Computed values

| Crystal | Space group | Method | Result |
|---|---|---|---|
| O13V7 | P1 | r²SCAN+U | nearest neighbours (V–O) 1.70 Å |
| vanadium dioxide (VO2) | Pnma | r²SCAN+U | nearest neighbours (V–O) 1.67 Å |
| Br8KPuSn2 | P2/m | r²SCAN+rVV10 | nearest neighbours (Pu–Br) 2.87 Å; nearest neighbours (Sn–Br) 2.88 Å; nearest neighbours (K–Br) 3.16 Å |
| FeIr5Ti4 | P4/mmm | r2SCAN | nearest neighbours (Ti–Ir) 2.61 Å; nearest neighbours (Fe–Ir) 2.65 Å |
| C16H17ClO6 | C2 | r²SCAN+rVV10 | nearest neighbours (H–O) 0.97 Å; nearest neighbours (C–H) 1.08 Å; nearest neighbours (C–O) 1.21 Å; nearest neighbours (C–C) 1.33 Å; nearest neighbours (C–Cl) 1.83 Å |
| AgCuSc | P4/nmm | r2SCAN | nearest neighbours (Sc–Cu) 2.65 Å; nearest neighbours (Ag–Ag) 2.86 Å |
| BiFe2O8Os | Cmmm | r²SCAN+U | nearest neighbours (Os–O) 1.88 Å; nearest neighbours (Fe–O) 1.99 Å; nearest neighbours (Bi–O) 2.10 Å |
| RuIrGe2 | Pmc21 | r2SCAN | nearest neighbours (Ru–Ge) 2.47 Å; nearest neighbours (Ir–Ge) 2.50 Å |
| HfNb2AlC2 | P63/mmc | r2SCAN | nearest neighbours (Nb–C) 2.18 Å; nearest neighbours (Hf–C) 2.30 Å; nearest neighbours (Nb–Al) 2.87 Å |
| Ag2PtY8 | C2/m | r2SCAN | nearest neighbours (Y–Ag) 2.87 Å; nearest neighbours (Y–Pt) 2.93 Å |
| La3Zn4Ga2 | C2/m | r2SCAN | nearest neighbours (Zn–Zn) 2.59 Å; nearest neighbours (Zn–Ga) 2.62 Å; nearest neighbours (La–Zn) 3.22 Å |
| FeSiTa | Pnma | r2SCAN | nearest neighbours (Fe–Si) 2.35 Å; nearest neighbours (Ta–Si) 2.59 Å |
| Cu3F2O6Te2 | C2/m | r²SCAN+rVV10 | nearest neighbours (Te–O) 1.84 Å; nearest neighbours (Cu–F) 1.90 Å; nearest neighbours (Cu–O) 1.90 Å |
| WMo2Si6 | C222 | r2SCAN | nearest neighbours (Si–Si) 2.55 Å; nearest neighbours (Mo–Si) 2.57 Å; nearest neighbours (W–Si) 2.57 Å |
| stannite-type copper magnesium tin selenide | - | r2SCAN | nearest neighbours (Cu–Se) 2.42 Å; nearest neighbours (Mg–Se) 2.58 Å; nearest neighbours (Sn–Se) 2.58 Å |
| BaSr | Imma | r2SCAN | nearest neighbours (Sr–Sr) 4.23 Å; nearest neighbours (Ba–Sr) 4.29 Å |
| CaCs4O12U3 | Im-3m | r2SCAN | nearest neighbours (U–O) 1.95 Å; nearest neighbours (Ca–O) 2.46 Å; nearest neighbours (Cs–O) 3.12 Å |
| Ba2O5PaRb | Immm | r2SCAN | nearest neighbours (Pa–O) 2.17 Å; nearest neighbours (Ba–O) 2.58 Å; nearest neighbours (Rb–O) 3.31 Å |
| F6PdTa | C2/m | r²SCAN+rVV10 | nearest neighbours (Ta–F) 1.89 Å; nearest neighbours (Pd–F) 2.24 Å |
| AlCoY4 | C2/c | r2SCAN | nearest neighbours (Y–Co) 2.76 Å; nearest neighbours (Y–Al) 3.12 Å |
| Al5Au3Y2 | Ibam | r2SCAN | nearest neighbours (Au–Al) 2.45 Å; nearest neighbours (Y–Al) 3.13 Å |
| NaCaSiO3(OH) | P21 | r2SCAN | nearest neighbours (H–O) 1.03 Å; nearest neighbours (Si–O) 1.61 Å; nearest neighbours (Na–O) 2.28 Å; nearest neighbours (Ca–O) 2.31 Å |
| Co5CuTi6 | Immm | r2SCAN | nearest neighbours (Ti–Co) 2.59 Å; nearest neighbours (Ti–Cu) 2.61 Å |
| ScFe2RuC | P4/mmm | r2SCAN | nearest neighbours (Fe–C) 1.96 Å; nearest neighbours (Ru–C) 2.03 Å; nearest neighbours (Sc–Ru) 2.77 Å |